{"compound": "MnCrSi2N4", "space_group": "P21", "method": "r²SCAN+rVV10", "cell volume V (16 atoms) [Å³]": 168.6}
{"compound": "orthorhombic Ru-Ni-Pt compound RuNiPt4", "space_group": "Amm2, #38", "method": "GGA-PBEsol", "unit cell volume (12 atoms) [Å³]": 169.6}